First-principles data

When cubic lead scandium niobate is calculated with DFT-LDA (remark: doubtful: it includes the strain energy of another functional's geometry), the energy of formation is -2.7 eV/atom.
When La5Ru2Te2 (Cmce) is calculated with r²SCAN+rVV10, the electrons per atom (filled shells, Te 5s) is 1.6, the band centre from the Fermi level (filled shells, Te 5s) is -11.75 eV, the electrons per atom (filled shells, Te 5p) is 4.4 and the band centre from the Fermi level (filled shells, Te 5p) is -3.52 eV.